Calculated properties

Within r2SCAN with HSE06 band edges, Li at the Ca position (LiCa) in tetragonal garnet CaGeO₃ (Wyckoff 8c, x = 0, y = 0, z = 0) is found to have a no. of unpaired electrons for defect charge +3 of 0.00, a no. of unpaired electrons for defect charge +2 of 1, a no. of unpaired electrons for defect charge +1 of 0.00, a no. of unpaired electrons for defect charge 0 of 1 and a no. of unpaired electrons for defect charge -1 of 0.00. Cl at the O position (Cl(O)) in alpha-Zn₂V₂O₇ (8f (0.22, 0.42, 0.11)) was studied in r2SCAN with HSE06 band edges, where its no. of unpaired electrons for defect charge +1 equals 0.00 and its no. of unpaired electrons for defect charge 0 equals 1. Within r2SCAN with HSE06 band edges, Si on V's site in AlV3O9 in C2/c (site 4e at 0 0.49 0.25) (remark: further charges may be stable) is found to have a no. of unpaired electrons for defect charge 0 of 1 and a no. of unpaired electrons for defect charge -1 of 0.00. Ba vacancy in Ba2MgBiSb in Cmc21 (site 4a at 0 0.03 0) was studied in r2SCAN+rVV10 with HSE06 band edges, where its no. of unpaired electrons for defect charge -1 equals 1 and its no. of unpaired electrons for defect charge -2 equals 0.00. An Y vacancy (VY) in YSc₃O₆ in Ia3̄ was studied in r2SCAN with HSE06 band edges, where its no. of unpaired electrons for defect charge +2 equals 1, its no. of unpaired electrons for defect charge +1 equals 0.00, its no. of unpaired electrons for defect charge 0 equals 1, its no. of unpaired electrons for defect charge -1 equals 0.00, its no. of unpaired electrons for defect charge -2 equals 1 and its no. of unpaired electrons for defect charge -3 equals 0.00. A Zn vacancy (VZn) in Zn₂AlO₂N in Cmc2₁ was studied in r2SCAN with HSE06 band edges, where its no. of unpaired electrons for defect charge -1 equals 1 and its no. of unpaired electrons for defect charge -2 equals 0.00. Ni at the Zr position (NiZr) in Ba₆SrZr(BO₃)₆ in R3̄ was studied in r2SCAN with HSE06 band edges (remark: further charges may be stable), where its no. of unpaired electrons for defect charge 0 equals 0.00, its no. of unpaired electrons for defect charge -1 equals 1, its no. of unpaired electrons for defect charge -2 equals 2, its no. of unpaired electrons for defect charge -3 equals 1 and its no. of unpaired electrons for defect charge -4 equals 2. Within r2SCAN with HSE06 band edges, a Ge vacancy (VGe) in Ti₃GeO₈ in C222 (remark: further charges may be stable) is found to have a no. of unpaired electrons for defect charge +2 of 0.00, a no. of unpaired electrons for defect charge +1 of 1, a no. of unpaired electrons for defect charge 0 of 2 and a no. of unpaired electrons for defect charge -4 of 0.00. Sr on Cs's site in Cs2ZrF6 in P-3m1 was studied in r2SCAN with HSE06 band edges (remark: further charges may be stable), where its no. of unpaired electrons for defect charge +1 equals 0.00 and its no. of unpaired electrons for defect charge 0 equals 1. Within r2SCAN with HSE06 band edges, an O vacancy (VO) in MgS₂O₇ in P1̄ (on the 2i (0.22, 0.52, 0.86) site) (remark: From another starting structure this defect rearranged the whole cell, so a lower form exists, its energies are upper limits, and its levels may be wrong) is found to have a no. of unpaired electrons for defect charge +2 of 0.00, a no. of unpaired electrons for defect charge +1 of 1, a no. of unpaired electrons for defect charge 0 of 0.00, a no. of unpaired electrons for defect charge -1 of 1 and a no. of unpaired electrons for defect charge -2 of 0.00. Within r2SCAN with HSE06 band edges, a Si vacancy (VSi) in AgCuHgSiS₄ in I4̄ is found to have a no. of unpaired electrons for defect charge +3 of 1, a no. of unpaired electrons for defect charge +2 of 0.00, a no. of unpaired electrons for defect charge 0 of 0.00, a no. of unpaired electrons for defect charge -1 of 1 and a no. of unpaired electrons for defect charge -2 of 0.00. A Na vacancy (VNa) in NaI₃O₈ in P4̄ (Wyckoff 1c, x = 0.5, y = 0.5, z = 0) was studied in r2SCAN with HSE06 band edges, where its no. of unpaired electrons for defect charge +3 equals 2 and its no. of unpaired electrons for defect charge -1 equals 0.00. Within r2SCAN with HSE06 band edges, Si on P's site in beta-RuP4 in P-1 (site 2i at 0.21 0.7 0.88) is found to have a no. of unpaired electrons for defect charge 0 of 1 and a no. of unpaired electrons for defect charge -1 of 0.00. Within r2SCAN with HSE06 band edges, Zn at the Ga position (ZnGa) in BaGaF₅ in P2₁2₁2₁ (remark: further charges may be stable; Its formation energy is below zero at every Fermi level, so either the crystal takes up this defect in bulk, or a competing phase that would limit it isn't listed) is found to have a no. of unpaired electrons for defect charge 0 of 1 and a no. of unpaired electrons for defect charge -1 of 0.00. Within r2SCAN with HSE06 band edges, C at the P position (CP) in Mg₂Si₂AsP₃ in C2 (2b site (0, 0.72, 0.5)) is found to have a no. of unpaired electrons for defect charge 0 of 1 and a no. of unpaired electrons for defect charge -1 of 0.00. Within r2SCAN with HSE06 band edges, an O vacancy (VO) in SrLaInO₄ in Pca2₁ (4a position with (x, y, z) = (0.03, 0.46, 0.78)) (remark: further charges may be stable) is found to have a no. of unpaired electrons for defect charge +2 of 0.00, a no. of unpaired electrons for defect charge +1 of 1 and a no. of unpaired electrons for defect charge 0 of 0.00.